Crystal  Symmetry  Theory  Result
GdRb3Br6  C2  DFT-r2SCAN  volume of the conventional unit cell (20 atoms) 918.2 Å³; volume per atom 45.91 Å³
TiSnO4  Cmmm  r²SCAN+U  volume of the conventional unit cell 135.2 Å³; number of formula units Z 2
CuLuCaS3  Cmcm  MACE-MPA-0 (machine-learned potential)  volume of the conventional unit cell (Z = 4) 480.4 Å³; volume per atom 20.02 Å³
WGeO4  Pnna  PET-OMat-S (machine-learned potential)  volume of the conventional unit cell 328.5 Å³; number of atoms in the cell 24
NbZrB4  P6/mmm  PET-OMAD-S (machine-learned potential)  volume of the conventional unit cell (6 atoms) 57.22 Å³
ZnPbTe2  P3m1  PET-OMat-S+D3(BJ) (machine-learned potential)  volume of the conventional unit cell (12 atoms) 427.0 Å³
Li3Bi2PuS6  C2/m  DFT-r2SCAN  volume of the conventional unit cell 518.9 Å³; number of atoms in the cell 24
Au3CoIn2  P3m1  PET-OMat-S (machine-learned potential)  volume of the conventional unit cell 113.3 Å³; number of atoms in the cell 6
CuYSrSeTe2  Cmcm  PET-OMat-S+D3(BJ) (machine-learned potential)  volume of the conventional unit cell (24 atoms) 632.4 Å³
ZrSe2  P42/nmc  SevenNet-0+D3(BJ) (machine-learned potential)  volume of the conventional unit cell 139.1 Å³; number of atoms in the cell 6
Ag4Al5  P-1  DFT-HSE06  volume of the conventional unit cell (9 atoms) 150.4 Å³; volume per atom 16.71 Å³
BiPbAlGaMgLi  Pm  DFT-r2SCAN  volume of the conventional unit cell (Z = 12) 1747 Å³; volume per atom 24.26 Å³
ilmenite cadmium metastannate  R-3  DFT-PBEsol  volume of the conventional unit cell (hexagonal axes) 389.3 Å³; number of atoms in the cell 30
W2Nb2CN2  Imm2  DFT-HSE06  volume of the conventional unit cell (Z = 2) 159.4 Å³; volume per atom 11.38 Å³
Rh3Ru4  P63/m  DFT-PBEsol  volume of the conventional unit cell (14 atoms) 187.6 Å³
PdBa2  P-3m1  DFT-r2SCAN  volume of the conventional unit cell (Z = 1) 140.0 Å³
lithiophilite (LMP)  -  BLYP  volume of the conventional unit cell (28 atoms) 317.8 Å³
Nb2WTa2  Fmm2  DFT-r2SCAN  volume of the conventional unit cell (20 atoms) 350.8 Å³
Al4Tb  Imma  PET-OMat-S (machine-learned potential)  volume of the conventional unit cell (Z = 4) 383.3 Å³
SnSi2CGe2  P3m1  PET-OMat-S (machine-learned potential)  volume of the conventional unit cell 119.8 Å³; number of formula units Z 1
SiGe  P63/mmc  DFT (LDA)  volume of the conventional unit cell 70.14 Å³; number of formula units Z 2; volume per atom 17.54 Å³
KZn4Sb3  P4/mmm  MACE-MPA-0 (machine-learned potential)  volume of the conventional unit cell (Z = 1) 218.2 Å³
Zn5Gd4Ge6  Cmc21  PBE+U  volume of the conventional unit cell (60 atoms) 1244 Å³
W3VC4  P63/mmc  DFT-r2SCAN  volume of the conventional unit cell 160.3 Å³; number of atoms in the cell 16
AlIn2P2Sb  P-3m1  MS0  volume of the conventional unit cell (Z = 1) 127.5 Å³; volume per atom 21.25 Å³
NbTaSiGe  Pmm2  DFT-PBEsol  volume of the conventional unit cell 64.45 Å³; number of formula units Z 1
NiRbAsF6  P3  r²SCAN+U  volume of the conventional unit cell (Z = 1) 153.3 Å³; volume per atom 17.03 Å³
Al2Ni4ZrY  P-6m2  DFT-r2SCAN  volume of the conventional unit cell (8 atoms) 123.2 Å³
Ag3CuS2  I41/amd  optB86b-vdW  volume of the conventional unit cell (Z = 8) 851.5 Å³; volume per atom 17.74 Å³
Ru6MgAs2P2  Amm2  DFT-PBE  volume of the conventional unit cell (Z = 2) 319.9 Å³; volume per atom 14.54 Å³
TlFe3O4  I4/m  PBE+U  volume of the conventional unit cell 450.9 Å³; number of atoms in the cell 32
Zn3Cd2Mg2S7  R3m  SevenNet-0+D3(BJ) (machine-learned potential)  volume of the conventional unit cell (hexagonal axes, Z = 3) 916.4 Å³; volume per atom 21.82 Å³